First-principles data

crystal  space group  theory  remark  result
AlAsO4  I-4  DFT (r2SCAN)  -  mean Bader basin volume (Al) 3.6 Å³; mean Bader basin volume (As) 7.6 Å³; mean Bader basin volume (O) 19.6 Å³
CaW2O6  C2/m  r²SCAN+U and HSE06  -  highest polar longitudinal frequency 774 cm-1
Au(111) contact to MgIn₂S₄(100)  -  r²SCAN+rVV10 with HSE06 band edges  this method failed a lab check: a barrier's change between two metals on one substrate  electron barrier 0.483 eV; hole barrier 2.24 eV
Ba13Sn5Te12  P-3m1  DFT (PBEsol)  -  bulk modulus 32 GPa